At the PET-OMAD-S (machine-learned potential) level, hexagonal rhenium diboride (-0.5% strain applied along the [0001] axis) shows an E$_{strain}$ of 0.552 meV atom⁻¹ and a σ$_{uniaxial}$ (tensile > 0) of -4.076 GPa.
At the DFT-PBE level, Ba$_2$ZnBi$_2$ in Ibam, #72 (ε$_{biax}$ = +3% in the (010) plane) shows an E$_{strain}$ of 12.50 meV atom⁻¹ and a mean in-plane normal stress in the tension-positive convention of 1.623 GPa.
At the MACE-MPA-0 (machine-learned potential) level, SrHgO$_2$ in R$\bar{3}$m, #166 ((0001) biaxial strain, ε$_∥$ = +1.5%, ε$_⊥$ = 0) shows an E$_{strain}$ of 3.140 meV atom⁻¹ and a mean in-plane normal stress in the tension-positive convention of 1.530 GPa.
At the MACE-MPA-0+D3(BJ) (machine-learned potential) level, wurtzite aluminum nitride (-1.2% strain applied along the [1$\bar{1}$00] axis) shows an E$_{strain}$ of 1.444 meV atom⁻¹ and a σ$_{uniaxial}$ (tensile > 0) of -3.697 GPa.